- YNi2 (space group Fd-3m): r²SCAN+DMFT at 600 K with a fixed double counting magnetic-ion share of the DMFT DOS at the gap edge where that share is smaller (0 if gapless or if a wide band sets the gap) 0.00 %, electronic heat capacity coefficient by DMFT 2.7 mJ/(mol K²)
- V₂BaNaO₅ (space group #123), double counting: following, bands: pbesol, kelvin: 600: PBEsol+DMFT at 600 K magnetic-ion share of the DMFT DOS at the gap edge where that share is smaller (0 if gapless or if a wide band sets the gap) 0.00 %, electronic heat capacity coefficient by DMFT 28.8 mJ/(mol K²)
- RuCoGdGe₂ (space group #119): r²SCAN+DMFT at 600 K with a fixed double counting magnetic-ion share of the DMFT DOS at the gap edge where that share is smaller (0 if gapless or if a wide band sets the gap) 0.00 %, electronic heat capacity coefficient by DMFT 5.60 mJ/(mol K²)
- Y4Fe3CoB4 (space group P-42m), double counting: fixed, bands: pbesol, kelvin: 600: PBEsol+DMFT at 600 K with a fixed double counting magnetic-ion share of the DMFT DOS at the gap edge where that share is smaller (0 if gapless or if a wide band sets the gap) 0.00 %, electronic heat capacity coefficient by DMFT 59 mJ/(mol K²)
- AlCoDy₄ (space group #216): PBEsol+DMFT at 600 K with a fixed double counting (remark: 4f levels left out) magnetic-ion share of the DMFT DOS at the gap edge where that share is smaller (0 if gapless or if a wide band sets the gap) 0.00 %, electronic heat capacity coefficient by DMFT 10.92 mJ/(mol K²)
- AlNiHf (space group #189): r²SCAN+DMFT at 600 K with a fixed double counting magnetic-ion share of the DMFT DOS at the gap edge where that share is smaller (0 if gapless or if a wide band sets the gap) 0.00 %, electronic heat capacity coefficient by DMFT 2.58 mJ/(mol K²)
- VNi15Al4 (space group P4/mmm): PBEsol+DMFT at 600 K with a fixed double counting magnetic-ion share of the DMFT DOS at the gap edge where that share is smaller (0 if gapless or if a wide band sets the gap) 0.00 %, electronic heat capacity coefficient by DMFT 69.8 mJ/(mol K²)
- MnCr₃Si₄ (space group #146), double counting: fixed, bands: r2scan, kelvin: 600: r²SCAN+DMFT at 600 K with a fixed double counting magnetic-ion share of the DMFT DOS at the gap edge where that share is smaller (0 if gapless or if a wide band sets the gap) 0.00 %, electronic heat capacity coefficient by DMFT 41.6 mJ/(mol K²)
- CoLaGe (space group #129), double counting: fixed, bands: pbesol, kelvin: 600: PBEsol+DMFT at 600 K with a fixed double counting magnetic-ion share of the DMFT DOS at the gap edge where that share is smaller (0 if gapless or if a wide band sets the gap) 0.00 %, electronic heat capacity coefficient by DMFT 20.4 mJ/(mol K²)
- InCu₆O₈ (space group #225): PBEsol+DMFT at 600 K magnetic-ion share of the DMFT DOS at the gap edge where that share is smaller (0 if gapless or if a wide band sets the gap) 0.00 %, electronic heat capacity coefficient by DMFT 129.8 mJ/(mol K²)
- Co₄GeSi₃ (space group #146), double counting: fixed, bands: r2scan, kelvin: 600: r²SCAN+DMFT at 600 K with a fixed double counting magnetic-ion share of the DMFT DOS at the gap edge where that share is smaller (0 if gapless or if a wide band sets the gap) 0.00 %, electronic heat capacity coefficient by DMFT 4.0 mJ/(mol K²)
- ZnTi5N6 (space group C2/m): PBEsol+DMFT at 600 K with a fixed double counting magnetic-ion share of the DMFT DOS at the gap edge where that share is smaller (0 if gapless or if a wide band sets the gap) 0.00 %, electronic heat capacity coefficient by DMFT 12.8 mJ/(mol K²)
- Pt₂Ca₂Ge (space group #43): r²SCAN+DMFT at 600 K with a fixed double counting magnetic-ion share of the DMFT DOS at the gap edge where that share is smaller (0 if gapless or if a wide band sets the gap) 0.00 %, electronic heat capacity coefficient by DMFT 3.45 mJ/(mol K²)
- Ga₃NiV₄ (space group #115), double counting: fixed, bands: pbesol, kelvin: 600: PBEsol+DMFT at 600 K with a fixed double counting magnetic-ion share of the DMFT DOS at the gap edge where that share is smaller (0 if gapless or if a wide band sets the gap) 0.00 %, electronic heat capacity coefficient by DMFT 36.0 mJ/(mol K²)
- Re₂Sc₂B₂C (space group #12): PBEsol+DMFT at 600 K with a fixed double counting magnetic-ion share of the DMFT DOS at the gap edge where that share is smaller (0 if gapless or if a wide band sets the gap) 0.00 %, electronic heat capacity coefficient by DMFT 4.06 mJ/(mol K²)
- Cr₂MoV₈ (space group #12), double counting: fixed, bands: r2scan, kelvin: 600: r²SCAN+DMFT at 600 K with a fixed double counting magnetic-ion share of the DMFT DOS at the gap edge where that share is smaller (0 if gapless or if a wide band sets the gap) 0.00 %, electronic heat capacity coefficient by DMFT 33.7 mJ/(mol K²)
- IrNi₅ (space group #12): PBEsol+DMFT at 600 K with a fixed double counting magnetic-ion share of the DMFT DOS at the gap edge where that share is smaller (0 if gapless or if a wide band sets the gap) 0.00 %, electronic heat capacity coefficient by DMFT 42.6 mJ/(mol K²)
- Cr₂V₂C₃ (space group #12): r²SCAN+DMFT at 600 K with a fixed double counting magnetic-ion share of the DMFT DOS at the gap edge where that share is smaller (0 if gapless or if a wide band sets the gap) 0.00 %, electronic heat capacity coefficient by DMFT 15.19 mJ/(mol K²)
- Al₂NiY (space group #63): r²SCAN+DMFT at 600 K with a fixed double counting magnetic-ion share of the DMFT DOS at the gap edge where that share is smaller (0 if gapless or if a wide band sets the gap) 0.00 %, electronic heat capacity coefficient by DMFT 3.72 mJ/(mol K²)
- ZnTi₃N (space group #63): PBEsol+DMFT at 600 K with a fixed double counting magnetic-ion share of the DMFT DOS at the gap edge where that share is smaller (0 if gapless or if a wide band sets the gap) 0.00 %, electronic heat capacity coefficient by DMFT 11.05 mJ/(mol K²)
- NiBaGe (space group #62): PBEsol+DMFT at 600 K with a fixed double counting magnetic-ion share of the DMFT DOS at the gap edge where that share is smaller (0 if gapless or if a wide band sets the gap) 0.00 %, electronic heat capacity coefficient by DMFT 6.18 mJ/(mol K²)
- NiNb3S6 (space group P6322): PBEsol+DMFT at 600 K with a fixed double counting magnetic-ion share of the DMFT DOS at the gap edge where that share is smaller (0 if gapless or if a wide band sets the gap) 0.00 %, electronic heat capacity coefficient by DMFT 42.5 mJ/(mol K²)
- NiTiTe2 (space group P-3m1), double counting: fixed, bands: pbesol, kelvin: 600: PBEsol+DMFT at 600 K with a fixed double counting magnetic-ion share of the DMFT DOS at the gap edge where that share is smaller (0 if gapless or if a wide band sets the gap) 0.00 %, electronic heat capacity coefficient by DMFT 5.6 mJ/(mol K²)
- Nb2VC2 (space group R-3m), double counting: fixed, bands: r2scan, kelvin: 600: r²SCAN+DMFT at 600 K with a fixed double counting magnetic-ion share of the DMFT DOS at the gap edge where that share is smaller (0 if gapless or if a wide band sets the gap) 0.00 %, electronic heat capacity coefficient by DMFT 5.15 mJ/(mol K²)